First-principles data

CuCd2GaSe4 (101) [I-42m], terminated by half a plane of Cu over Se, from the bulk band edges by r2SCAN+rVV10 => conduction band minimum below the vacuum level 4.75 eV
film of largely disordered PdZr on amorphous HfSiO4, with 7 interfacial O atoms per nm² by r²SCAN (remark: a learned potential made the glass) => electrode work function (WF) after interface cleavage 3.896 eV
Ba2WO3F4 [Cc], F-site S (SF), Wyckoff position 4a (0.46, 0.17, 0.19) by r2SCAN with HSE06 band edges (remark: further charges may be stable) => E_ZPL (hole capture, initial charge -1) 3.20 eV, relaxation energy for hole capture in charge state -1 1.28 eV, average phonon energy for hole capture in charge state -1 51 meV, lower-bound estimate of the Huang–Rhys parameter S for hole trapping in charge state -1 25.3, classical energy barrier for hole capture by multiphonon emission at charge -1 0.72 eV, luminescence peak if a centre of charge -1 captures a hole radiatively 1.92 eV
Ca3Pd4Sb2 [C2/m] by r²SCAN => plasma frequency 3.02 eV, Fermi velocity vF (rms) 6.12 ×10⁵ m/s, λ × ρ0 35.6 ×10⁻¹⁶ Ω m², minimum plasma frequency 0.64 eV, max. plasma freq. 4.60 eV, electrical resistivity times electron mean free path (ρ·λ) for transport along the best axis 16.5 ×10⁻¹⁶ Ω m²
rhombohedral KPrO2 (0001) on an orthorhombic Cu2MgSiSe4 (110) substrate by r2SCAN+rVV10 => separation work 0.19 J/m^2, shortest interatomic distance across the interface 3.20 Å, interface dipole -1.58 eV
CaMg2F6 [C2/m] by r²SCAN => mean Ca on-site force constant 134 N/m, mean Mg on-site force constant 215 N/m, mean F on-site force constant 117 N/m
Li2CoSi2O6 [Fdd2] by r2SCAN+U => Bader volume averaged over Li sites 3.1 Å3, Bader volume averaged over Co sites 11.1 Å3, Bader volume averaged over Si sites 2.8 Å3, Bader volume averaged over O sites 16.7 Å3
LiSnVCl6 [P-31c] by HSE06 => calculated energy gap 2.14 eV
NaTlI2 [R-3m] by r2SCAN+rVV10 => electron effective mass m* 0.48 m₀
Hf2RhGa2 [P4/mbm] by r²SCAN => mean atomic volume 17.1 A^3/atom
GdGa (001) [Cmcm], terminated by GdGa over GdGa by r²SCAN => surface energy σ 1.29 J/m^2
ZnScGaO4 [Imma] by r2SCAN shifted to the HSE06 gap => direct absorption onset at α = 1 μm⁻¹ 4.58 eV, calculated absorption threshold measured from the band-gap energy 0.09 eV, direct absorption onset at α = 10 μm⁻¹ 5.93 eV, direct absorption coefficient at 589 nm 0.00 per μm, ideal solar cell efficiency η (thickness L = 0.5 μm, direct absorption) 0.0 %
Bi3SbO2Te4 [Cm] by r²SCAN (remark: doubtful) => harmonic mean of the directional hole effective masses 0.515 m₀
Cs2CeHg2S5 [P2/c] by r2SCAN+rVV10 => net magnetization 0.00 Bohr magnetons per atom
Na2Cu2US4 [C2/m] by r²SCAN => calculated energy gap 0.52 eV
La3PdZn [C2/m] by r²SCAN => 3d orbital population per Zn atom (occupied states) 9.9, occupied Zn 3d band centre relative to EF -6.96 eV
amorphous (Al2O3)0.19(GeO2)0.083(TeO2)0.726 by r2SCAN+rVV10 (remark: a learned potential made the glass; this method failed its lab check; its conductivities tend to be low) => κAF(600 K) 0.626 W/m-K
YZnGa2 [P4/nmm] by PET-OMAD-S (machine-learned potential) (remark: without LO-TO splitting) => top zone-centre optical mode 211 cm^-1
wurtzite BP [P63mc], C on P's site, in the growth that favours it most by r2SCAN with HSE06 band edges => defect formation energy at the valence band maximum (q = 0) 2.20 eV, defect formation energy at the valence band maximum (q = -1) 2.28 eV
SmCuCd [P-62m] by r²SCAN (remark: metallic, and in good metals electrons carry most of the heat) => electronic thermal conductivity κe at 300 K estimated using the Wiedemann-Franz law 19 W/m-K, K/G 2.70, compressional wave velocity 3.63 km/s, vt 1.81 km/s, average sound speed v_avg 2.03 km/s, TD 217 K, minimum phonon thermal conductivity 0.52 W/m-K
La2RhAu [R-3m] by r²SCAN => zz component of the La electric-field-gradient tensor in its principal axis system -1.34 ×10²¹ V/m², η of the EFG at La 0.00, absolute value of eQV_zz/h at the lanthanum nucleus 6.70 MHz, highest La NQR frequency 1.44 MHz, zz component of the Rh electric-field-gradient tensor in its principal axis system -2.00 ×10²¹ V/m², η of the EFG at Rh 0.00
SmBi2O4Cl [P4/mmm] by r²SCAN => 5d orbital population per Sm atom (occupied states) 1.1, occupied Sm 5d band center relative to the valence band maximum -2.73 eV, 6s orbital population per Bi atom (occupied states) 1.7, occupied Bi 6s band center relative to the valence band maximum -8.18 eV, 6p orbital population per Bi atom (occupied states) 1.4, occupied Bi 6p band center relative to the valence band maximum -3.26 eV
Ba(110) on SrHfO3(001) (orthorhombic perovskite structure) by r2SCAN+rVV10 (remark: this method failed a lab check: a work of adhesion's change between two substrates) => ideal work of separation (W_sep) 0.88 J/m^2, W_adh (upper limit 2 × metal surface energy) 0.80 J/m^2, contact angle 0 deg
K2Mg(SeO4)2·6H2O [P21/c] by r²SCAN => zz component of the K electric-field-gradient tensor in its principal axis system 0.75 ×10²¹ V/m², η of the EFG at K 0.72, absolute value of eQV_zz/h at the potassium nucleus 1.10 MHz, highest K NQR frequency 0.595 MHz, zz component of the Mg electric-field-gradient tensor in its principal axis system -1.17 ×10²¹ V/m², η of the EFG at Mg 0.19
Ni2Co3Te3O16 [Cm] by r2SCAN+U => dE_g/dP 12.3 meV/GPa, calculated hydrostatic deformation potential of the gap (dE_g/dlnV) -1.26 eV, calculated slope of the minimum direct gap vs. ln(V/V0) -1.16 eV, logarithmic derivative of the magnetic moment with respect to volume 0.44, incompressibility K 102 GPa
Au6Si [P4/mmm], neutral Au vacancy (site 2 of 3), 28-atom cell, Si-rich by r2SCAN+D4 => E_f 0.51 eV
Mg(VO)2(PO4)2 [P21/c] by r2SCAN+U => RMS atomic displacement (Mg, a axis, 298 K) 0.081 Å, rms displacement u_rms of Mg along [010] at T = 298 K 0.073 Å, √⟨u_c²⟩ of Mg at 298 K 0.084 Å, RMS atomic displacement (V, a axis, 298 K) 0.061 Å, rms displacement u_rms of V along [010] at T = 298 K 0.063 Å, √⟨u_c²⟩ of V at 298 K 0.067 Å
amorphous Ga0.9Zn0.1O1.45/InGaAs2 interface by r2SCAN with hybrid band edges (remark: a learned potential made the glass; this method failed its lab check) => CBO (insulator relative to the semiconductor) 0.676 eV, VBO (hole barrier) 3.341 eV
Hf4RhCu (101) [P4/mmm], slab thickness = 12.2 Å by HSE06 (remark: doubtful: it includes the strain energy of another functional's geometry) => surface energy σ 2.27 J/m^2
Ca3Al2O6 [I4/mmm] by r²SCAN => bulk modulus K 150 GPa
C8H6O2N2S4 [P-1] by r2SCAN+rVV10 => 2p orbital population per C atom (occupied states) 2.5, occupied C 2p band center relative to the valence band maximum -5.98 eV, 1s orbital population per H atom (occupied states) 0.6, occupied H 1s band center relative to the valence band maximum -5.60 eV, 2p orbital population per O atom (occupied states) 4.6, occupied O 2p band center relative to the valence band maximum -4.07 eV
Ca3PCl3 (310) [Pm-3m] by r²SCAN => surface energy σ 0.56 J/m^2